First-principles data

SrMn$_2$Bi$_2$ (space group P$\bar{3}$m1) was studied in r2SCAN (remark: not the ground state), where its calculated bandgap energy equals 0.00 eV. SrYIr$_4$ (space group F$\bar{4}$3m) was studied in r2SCAN, where its calculated bandgap energy equals 0.00 eV.